Simulation summary

When kesterite Ag$_2$MnSnSe$_4$ is calculated with r2SCAN meta-GGA, the ρ is 5.41 g/cm³, the decomposition energy ΔE$_d$ (compound minus competing phases) is -10 meV per atom and the cohesive energy E$_c$ is 3.26 eV atom⁻¹.
When PtRuP2S2 (space group P21) is calculated with DFT (PBE), the ρ is 7.48 g/cm³, the decomposition energy ΔE$_d$ (compound minus competing phases) is 5 meV per atom and the cohesive energy E$_c$ is 4.87 eV atom⁻¹.
We ran r2SCAN meta-GGA on MgBe2H6 (space group Ibam) and found that its ρ is 0.93 g/cm³, its decomposition energy ΔE$_d$ (compound minus competing phases) is 22 meV per atom and its cohesive energy E$_c$ is 2.72 eV atom⁻¹.
When tetragonal CrNbF$_6$ (space group No. 139) is calculated with PBE+U, the ρ is 2.99 g/cm³.
When triclinic La$_2$RhSn$_4$ (space group No. 2) is calculated with r2SCAN meta-GGA, the ρ is 7.53 g/cm³, the cohesive energy E$_c$ is 4.55 eV atom⁻¹ and the DOS at the Fermi level is 0.48 per eV per atom.
We ran r2SCAN meta-GGA on CsGaF3 (space group Fm-3m) and found that its ρ is 4.82 g/cm³, its decomposition energy ΔE$_d$ (compound minus competing phases) is 88 meV per atom and its cohesive energy E$_c$ is 3.99 eV atom⁻¹.
We ran r2SCAN meta-GGA on tetragonal ThRh$_2$P$_2$ (space group No. 129) and found that its ρ is 9.92 g/cm³, its decomposition energy ΔE$_d$ (compound minus competing phases) is -29 meV per atom, its cohesive energy E$_c$ is 5.97 eV atom⁻¹ and its DOS at the Fermi level is 0.28 per eV per atom.
When tetragonal CsLu$_2$O$_3$(OH) (space group No. 107) is calculated with r²SCAN+rVV10, the ρ is 6.62 g/cm³, the decomposition energy ΔE$_d$ (compound minus competing phases) is 163 meV per atom and the cohesive energy E$_c$ is 5.80 eV atom⁻¹.
When rhombohedral Sr$_3$GeS$_4$ (space group No. 160) is calculated with r2SCAN meta-GGA, the ρ is 3.58 g/cm³, the decomposition energy ΔE$_d$ (compound minus competing phases) is 30 meV per atom and the cohesive energy E$_c$ is 4.55 eV atom⁻¹.
We ran DFT (PBE) on tetragonal Ca$_4$Cd$_3$Bi (space group No. 123) and found that its ρ is 5.01 g/cm³, its decomposition energy ΔE$_d$ (compound minus competing phases) is 66 meV per atom, its cohesive energy E$_c$ is 2.01 eV atom⁻¹ and its DOS at the Fermi level is 0.69 per eV per atom.
When ZrPt (space group Pm-3m) is calculated with DFT (PBE), the ρ is 12.59 g/cm³, the cohesive energy E$_c$ is 6.79 eV atom⁻¹ and the DOS at the Fermi level is 1.04 per eV per atom.
When orthorhombic HgI$_3$ (space group No. 59) is calculated with r²SCAN+D4, the ρ is 5.60 g/cm³, the decomposition energy ΔE$_d$ (compound minus competing phases) is 49 meV per atom and the DOS at the Fermi level is 0.11 per eV per atom.
When Mg2GaTaO6 (space group R3) is calculated with r2SCAN meta-GGA, the ρ is 6.23 g/cm³, the decomposition energy ΔE$_d$ (compound minus competing phases) is 38 meV per atom and the cohesive energy E$_c$ is 5.95 eV atom⁻¹.
When Ge4Te2IBr3 (space group R3m) is calculated with r²SCAN+rVV10, the ρ is 5.22 g/cm³, the decomposition energy ΔE$_d$ (compound minus competing phases) is 54 meV per atom and the cohesive energy E$_c$ is 2.99 eV atom⁻¹.
We ran r2SCAN meta-GGA on trigonal Lu$_2$AsH$_3$ (space group No. 164) and found that its ρ is 9.36 g/cm³ and its cohesive energy E$_c$ is 4.06 eV atom⁻¹.
We ran r²SCAN+U on triclinic MnCr$_5$O$_{16}$ (space group No. 2) and found that its ρ is 3.15 g/cm³ and its decomposition energy ΔE$_d$ (compound minus competing phases) is 40 meV per atom.
When SrSn2 (space group P-3m1) is calculated with r2SCAN meta-GGA, the ρ is 5.43 g/cm³, the decomposition energy ΔE$_d$ (compound minus competing phases) is 12 meV per atom, the cohesive energy E$_c$ is 3.36 eV atom⁻¹ and the DOS at the Fermi level is 0.09 per eV per atom.
We ran r2SCAN meta-GGA on rhombohedral Li$_4$PdHg$_2$Cd (space group No. 160) and found that its ρ is 8.01 g/cm³, its decomposition energy ΔE$_d$ (compound minus competing phases) is 31 meV per atom, its cohesive energy E$_c$ is 1.90 eV atom⁻¹ and its DOS at the Fermi level is 0.29 per eV per atom.
We ran r²SCAN+rVV10 on monoclinic Y$_6$Cu$_3$I$_{25}$ (space group No. 8) and found that its ρ is 4.53 g/cm³, its decomposition energy ΔE$_d$ (compound minus competing phases) is 59 meV per atom and its cohesive energy E$_c$ is 3.33 eV atom⁻¹.
We ran r²SCAN+U on triclinic Mn$_2$FeReO$_6$ (space group No. 1) and found that its ρ is 6.65 g/cm³ and its decomposition energy ΔE$_d$ (compound minus competing phases) is 60 meV per atom.
When orthorhombic Cu$_2$Al$_2$Si$_3$P$_7$ (space group No. 44) is calculated with r2SCAN meta-GGA, the ρ is 3.09 g/cm³, the decomposition energy ΔE$_d$ (compound minus competing phases) is 42 meV per atom, the cohesive energy E$_c$ is 4.13 eV atom⁻¹ and the DOS at the Fermi level is 0.19 per eV per atom.
In the lab, RbBr (Fm-3m) shows a density of 3.35 g/cm³ (single crystal, 300 K) and a cohesive energy of 3.12 eV per atom (NaCl structure). We ran r²SCAN+rVV10 on rock-salt RbBr (space group Fm-3m) and found that its ρ is 3.42 g/cm³ and its cohesive energy E$_c$ is 3.14 eV atom⁻¹.
When AgAlS2 (I-42d) is measured, the density is 3.94 g/cm³ (chalcopyrite). We ran DFT (PBE) on chalcopyrite AgAlS2 (space group I-42d) and found that its ρ is 3.81 g/cm³, its decomposition energy ΔE$_d$ (compound minus competing phases) is -73 meV per atom and its cohesive energy E$_c$ is 3.79 eV atom⁻¹.
When K3Sc2GaO6 (space group C2/m) is calculated with r2SCAN meta-GGA, the ρ is 3.93 g/cm³, the decomposition energy ΔE$_d$ (compound minus competing phases) is 79 meV per atom and the cohesive energy E$_c$ is 5.16 eV atom⁻¹.